Calculated properties

BaMgC2O6 (R-3) by DFT-PBEsol → unit cell volume (hexagonal axes) 364.1 Å³, number of atoms in the cell 30, volume per atom 12.14 Å³
HgInAt4 (I-4, #82) by DFT-PBEsol → cell volume V 531.8 Å³, number of atoms in the cell 12
AuCuSn8 (C222, #21) by PET-OMat-S (machine-learned potential) → cell volume V (20 atoms) 511.3 Å³
Nd4Si2O7Te2Se (I41/amd) by DFT-r2SCAN → volume of the unit cell (128 atoms) 2262 Å³
Cd4S3Se (Pmn2_1, #31) by MACE-MPA-0 (machine-learned potential) → unit-cell volume 436.0 Å³, number of formula units Z 2, volume per atom 27.25 Å³
PbSnCSe (R3m, #160) by DFT (LDA) → cell volume V (hexagonal axes) 299.0 Å³, number of atoms in the cell 12
Lu2Ge2O7 (P4_12_12, #92) by DFT-HSE06 → unit-cell volume (44 atoms) 557.0 Å³
Ba3FeRuO8 (R3m, #160) by DFT-PBEsol → cell volume (hexagonal axes) 607.8 Å³, number of formula units Z 3
Pd2AuSi4 (R-3m, #166) by DFT-r2SCAN → unit cell volume (hexagonal axes) 343.4 Å³, number of atoms in the cell 21
CsFeO2 (Pca2_1, #29) by DFT-HSE06 → conventional cell volume 597.4 Å³, number of atoms in the cell 32
TmHg (Pm-3m, #221) by DFT (LDA) → volume of the unit cell (Z = 1) 47.21 Å³, volume per atom 23.60 Å³
Fr2Se3 (Cmc2_1, #36) by DFT-HSE06 → unit cell volume 845.1 Å³, number of atoms in the cell 20
KTP-type RbTiO(PO4) by vdW-DF3-opt2 → unit cell volume 893.4 Å³, number of atoms in the cell 64
NaReO4 (I41/a) by r2SCAN+rVV10 → unit cell volume (Z = 4) 319.4 Å³, volume per atom 13.31 Å³
Pb4SnSe2Te3 (R3m, #160) by GFN1-xTB (tight binding) → unit cell volume (hexagonal axes) 823.9 Å³, number of formula units Z 3
marcasite-type RuTe2 (Pnnm, #58) by r2SCAN+rVV10 → conventional cell volume 137.2 Å³, number of formula units Z 2
AgAuCdGeTe4 (I-4, #82) by HISS → unit cell volume (Z = 2) 504.9 Å³, volume per atom 31.56 Å³
AgMnAuAsTe4 (I-4) by BEEF-vdW → unit cell volume 526.0 Å³, number of formula units Z 2, volume per atom 32.87 Å³
La2Ni2SnSiAs2 (P4mm, #99) by DFT-r2SCAN → cell volume V 173.5 Å³, number of formula units Z 1, volume per atom 21.69 Å³
Pt4AgAu4 (I4/mmm, #139) by DFT-r2SCAN → volume of the conventional unit cell (18 atoms) 295.2 Å³
HgTiO3 (R-3, #148) by r2SCAN+rVV10 → unit cell volume (hexagonal axes) 366.6 Å³, number of atoms in the cell 30
SbAgSe2 (R-3m, #166) by PET-OMat-S (machine-learned potential) → unit cell volume (hexagonal axes, 12 atoms) 290.1 Å³, volume per atom 24.18 Å³
LiMn4Ni3O12 (R-3, #148) by PBE+U → volume of the conventional unit cell (hexagonal axes) 583.2 Å³, number of atoms in the cell 60
HfCo5 (Cmmm) by DFT-PBEsol → unit-cell volume 140.9 Å³, number of formula units Z 2
Pb3SSeTe (P3m1) by SevenNet-l3i5 (machine-learned potential) → conventional cell volume 184.4 Å³, number of formula units Z 1
WGeSiO6 (P2, #3) by DFT-PBE → unit cell volume 169.1 Å³, number of formula units Z 1
BeLa2Sb2S (P-6m2, #187) by DFT-r2SCAN → cell volume V 209.1 Å³, number of atoms in the cell 6
MgZn3Se4 (P-43m) by mBEEF → volume of the conventional unit cell 195.0 Å³, number of formula units Z 1
ScHfFeRh (P4mm) by DFT-r2SCAN → conventional cell volume (Z = 1) 64.36 Å³, volume per atom 16.09 Å³
Hf3MnN (Cmcm) by PET-OMat-S (machine-learned potential) → cell volume V (20 atoms) 313.6 Å³
YPd7Au4 (P4/mmm, #123) by DFT-r2SCAN → cell volume V (12 atoms) 198.5 Å³, volume per atom 16.54 Å³
Sc7NbMo12O48 (P1, #1) by DFT-r2SCAN → unit cell volume (68 atoms) 1236 Å³, volume per atom 18.18 Å³